According to PBE, Na2MnAsCl (space group P4/nmm, tetragonal) has a volume of the unit cell of 216.9 Å³ and a number of atoms in the cell of 10.
At the r2SCAN+rVV10 level, (H3O)Cl (space group R3m, rhombohedral) shows a unit cell volume (hexagonal axes, Z = 3) of 162.6 Å³.
According to r2SCAN+U, NiGe2O5 (space group R3) has a unit-cell volume (hexagonal axes) of 568.3 Å³ and a number of formula units Z of 6.
According to r2SCAN, Ho2ReH6 (space group Fm-3m) has a unit cell volume of 356.8 Å³ and a number of atoms in the cell of 36.
At the r2SCAN level, MoRu7 (space group P-6m2, hexagonal) shows a unit cell volume of 109.8 Å³ and a number of atoms in the cell of 8.
According to GFN1-xTB (tight binding), Ti8AlVC3N3 (space group P3m1, trigonal) has a unit cell volume of 171.3 Å³, a number of atoms in the cell of 16 and a volume per atom of 10.71 Å³.
At the PBEsol level, BeCd2ZnSe4 (space group R3m) shows a conventional cell volume (hexagonal axes, Z = 3) of 569.3 Å³.
At the PBEsol level, CaSnS2 (space group R-3m) shows a unit cell volume (hexagonal axes) of 281.5 Å³, a number of atoms in the cell of 12 and a volume per atom of 23.46 Å³.
At the HISS+SOC level, Ni3AgInBi (space group P-6m2, hexagonal) shows a unit-cell volume (Z = 1) of 95.34 Å³.
At the r2SCAN+U level, La2NiMnO6 (space group P21/c) shows a unit cell volume of 233.6 Å³, a number of formula units Z of 2 and a volume per atom of 11.68 Å³.
According to r2SCAN, orthorhombic SZO (space group Pnma, orthorhombic) has a conventional cell volume (Z = 4) of 278.6 Å³.
According to r2SCAN+rVV10, In2AlGaB2P6 (space group P1) has a conventional cell volume (12 atoms) of 221.6 Å³.